We ran r²SCAN on HoNi₉In₂ (P4/mbm) and found that its occupation n_5d per Ho atom is 2.3, its holmium 5d band centre (filled states only, Fermi level at zero) is -2.84 eV, its occupation n_3d per Ni atom is 8.8, its nickel 3d band centre (filled states only, Fermi level at zero) is -2.13 eV, its occupation n_5s per In atom is 1.2 and its indium 5s band centre (filled states only, Fermi level at zero) is -6.83 eV.

In the lab, Ni0.2Co0.8 (alloy, hcp, P63/mmc) shows a saturation magnetisation of 1.635 T. When Co₄Ni (Immm) is calculated with r2SCAN + SOC, the magnetic polarization J (spin only) is 1.78 T.